First-principles data

Task: estimate the HSE result for Ta₄MoSe₁₀ in R3m.
Answer: calculated band gap 0.0 eV

Q: What does HSE give for Ag₂Rh₅ in I4/mmm (+3% uniaxial strain parallel to [001])?
A: The calculated band gap is 0.0 eV.

Q: What does r2SCAN+U give for Cu2Mn3V(PO4)6 in P1?
A: The calculated band gap is 0.7 eV.

Q: What does HSE give for γ′-V₂O₅?
A: The calculated band gap is 3.0 eV.
When V2O5 (Pmmn) is measured, the band gap is 2.23 eV.

Q: What does r2SCAN+rVV10 give for La₂AgGaTe₅ in Cmc2₁?
A: The calculated band gap is 0.6 eV.

Q: What does HSE give for RuSi2 in Cmce?
A: The calculated band gap is 1.1 eV.

Q: What does HSE give for Ba₃Sc₂S₆ in I4/mmm (same cell size and shape as Ba₃Lu₂S₆)?
A: The calculated band gap is 2.2 eV.

Task: estimate the HSE result for Pb4SSe2Te in F222 (+3% biaxial strain in the (110) plane, other dimensions held).
Answer: calculated band gap 0.6 eV